1. NbAgSrO4 in Cmc2_1: r2SCAN total magnetic moment per atom 0.00 μB per atom
2. Tl7Dy in Fm-3m: r2SCAN (remark: 4f moments left out) total magnetic moment per atom 0.00 μB per atom
3. FeLa2LiO6 in R-3, -1.5% [0001] uniaxial strain: LDA+U (remark: not the ground state) total magnetic moment per atom 0.30 μB per atom
4. LuFe7P8O32 in P1: r2SCAN+U (remark: the magnetic order is undecided) total magnetic moment per atom 0.10 μB per atom
5. PbZrO4 in I41/a: r2SCAN+rVV10 total magnetic moment per atom 0.00 μB per atom
6. MgV4O20P4 in P1: r2SCAN+U total magnetic moment per atom 0.07 μB per atom
7. Ba2La2GeS3 in Pmma: r2SCAN+rVV10 total magnetic moment per atom 0.00 μB per atom
8. TiMg3O5 in R-3m: r2SCAN total magnetic moment per atom 0.00 μB per atom
9. HfBi12O20 in I23: r2SCAN total magnetic moment per atom 0.00 μB per atom
10. Hg2Te in P-3m1: r2SCAN total magnetic moment per atom 0.00 μB per atom
11. NiMg2O3 in C2/m: r2SCAN+U total magnetic moment per atom 0.00 μB per atom
12. NiMnCoFe3 in P4mm, at the lattice parameters of Fe3CoPdNi: PBEsol total magnetic moment per atom 1.91 μB per atom
13. AmCl3 in P63/m, (0001) surface, 8.2 Å film: PBEsol total magnetic moment per atom 1.50 μB per atom
14. C6H6MnO6S in Pnma: r2SCAN+rVV10 total magnetic moment per atom 0.00 μB per atom
15. InAl7Sb8 in F-43m: r2SCAN+rVV10 total magnetic moment per atom 0.00 μB per atom
16. SnZrNiO6 in Pna2_1: r2SCAN+U+rVV10 total magnetic moment per atom 0.00 μB per atom
17. C4H12Br4CuN2 in C2/c, at 12 GPa: MS0 total magnetic moment per atom 0.04 μB per atom
18. LuAlMoO6 in Pna21: r2SCAN+U total magnetic moment per atom 0.00 μB per atom
19. Sn4TlSe8 in R-3m: r2SCAN+rVV10 total magnetic moment per atom 0.00 μB per atom
20. MnNiSrGe2 in I-4m2, -1.5% (110) biaxial strain: PBEsol total magnetic moment per atom 0.54 μB per atom
21. MgCaBa in Imma: r2SCAN total magnetic moment per atom 0.00 μB per atom
22. Ba2Am(BO3)2 in C2/m: r2SCAN total magnetic moment per atom 0.64 μB per atom
23. KCuHfS3 in Cmcm: r2SCAN total magnetic moment per atom 0.00 μB per atom
24. BaMnAs2O8 in C2/m: r2SCAN+U total magnetic moment per atom 0.00 μB per atom
25. Cd2TeBr3 in P2_1/c: r2SCAN+D4 total magnetic moment per atom 0.00 μB per atom
26. Cu2PbNaCl6 in P1: r2SCAN+U+rVV10 total magnetic moment per atom 0.10 μB per atom
27. ScFeSi2O7 in C2: r2SCAN+U total magnetic moment per atom 0.00 μB per atom
28. ZrCo3O5 in P2_1/c: r2SCAN+U total magnetic moment per atom 0.00 μB per atom
29. Mn2PbHgTe4 in C2/m, at the lattice parameters of HgPbZn2Te4: r2SCAN total magnetic moment per atom 1.14 μB per atom
30. In3PtPd2Ti3 in P-62m, +3.6% [0001] uniaxial strain: r2SCAN total magnetic moment per atom 0.19 μB per atom
31. Al3Pu2Ge in R-3m: r2SCAN total magnetic moment per atom 0.00 μB per atom
32. cubic barium titanate in Pm-3m: r2SCAN total magnetic moment per atom 0.00 μB per atom